Computed values

ZnInSbO₅ (Cmc2₁, orthorhombic) / DFT (r2SCAN) / unit cell volume (32 atoms) 420.5 Å³ / volume per atom 13.14 Å³
Al₁₅TiW₈O₄₈ (P312, trigonal) / hybrid DFT (HSE06) / unit cell volume 671.0 Å³ / number of formula units Z 1
orthorhombic GeS₂ (Fdd2, orthorhombic) / r2SCAN0 / volume of the conventional unit cell 1994 Å³ / number of atoms in the cell 72
MgC₂ (P4₂/mnm, tetragonal) / DFT (r2SCAN) / conventional cell volume (6 atoms) 76.98 Å³
SrRuO₃ (Imma, orthorhombic) / PET-OMat-S (machine-learned potential) / volume of the unit cell 248.6 Å³ / number of formula units Z 4
rock-salt ZnS (Fm-3m) / DFT (r2SCAN) / cell volume V 129.8 Å³ / number of atoms in the cell 8
α-Co₂Si / CHGNet 0.3.0 (machine-learned potential) / unit cell volume 130.0 Å³ / number of atoms in the cell 12 / volume per atom 10.83 Å³
SrCa3Ir2Ag2N2 (Fmmm) / DFT (r2SCAN) / unit cell volume 800.9 Å³ / number of atoms in the cell 40
CaFe₄As₁₂ skutterudite / DFT (r2SCAN) / unit cell volume 573.6 Å³ / number of atoms in the cell 34
BaCaPBr (R3̄m, rhombohedral) / LAK / volume of the conventional unit cell (hexagonal axes) 829.4 Å³ / number of formula units Z 6
HfZr₂Ir₆Pt₃ (C2/m, monoclinic) / DFT-PBEsol / unit cell volume 368.5 Å³ / number of atoms in the cell 24
Ag₄TeSe₃S₂ (Cm, monoclinic) / DFT (r2SCAN) / unit cell volume 488.6 Å³ / number of formula units Z 2
Ba2CaH6 (I4/mmm) / DFT (r2SCAN) / unit cell volume 302.6 Å³ / number of atoms in the cell 18 / volume per atom 16.81 Å³
CdAt2 (P42/nmc) / r2SCAN+D3(BJ) / unit cell volume (Z = 2) 265.2 Å³ / volume per atom 44.20 Å³
SiC (P-6m2) / rev-vdW-DF2 / unit cell volume 18.27 Å³ / number of formula units Z 1 / volume per atom 9.135 Å³
TiCo₂Rh (P4/mmm, tetragonal) / DFT-PBEsol / unit cell volume 47.68 Å³ / number of formula units Z 1